First-principles data

r2SCAN+rVV10 run on Rb₃Au₃Cl₈ (space group C2/c) finished: energy above hull = 0.0 meV/atom, cohesive energy = 3.03 eV/atom, density = 4.88 g/cm³, formation energy with spin-orbit coupling = -1.284 eV/atom
DFT-r2SCAN run on CuTa₂S₄ (space group Pmn2₁) finished: density = 7.28 g/cm³, energy above competing phases = -4 meV/atom, cohesive energy = 5.61 eV/atom, states at Fermi level = 0.28 per eV per atom
DFT-r2SCAN run on TaNbRhIr (space group I-4m2) finished: mean Bader charge (Ta) = 1.21 e, mean Bader charge (Nb) = 1.14 e, mean Bader charge (Rh) = -0.90 e, mean Bader charge (Ir) = -1.45 e
r2SCAN with HSE06 band edges run on AuAl2 on ZnTe(110) (remark: this method failed a lab check: a barrier's change between two contacts on one III–V crystal; this method failed a lab check: a barrier's change between two nitrides or other such compounds on Si or Ge) finished: electron barrier = 0.77 eV, hole barrier = 1.19 eV